{"formula": "ordered Ge1.5Si1.5N4", "sg": "#146", "xc": "DFT (r2SCAN)", "volume [Å3/atom]": 10.4}
{"formula": "CoRu3Sc2", "sg": "#166", "xc": "DFT (PBEsol)", "volume [Å3/atom]": 15.1}
{"formula": "Co2Ca2SiN", "sg": "#71", "case": "(010) biaxial strain, ε = -1%", "xc": "DFT (r2SCAN)", "volume [Å3/atom]": 16.2}
{"formula": "MnSmSi", "sg": "#129", "xc": "DFT (r2SCAN)", "volume [Å3/atom]": 20.3}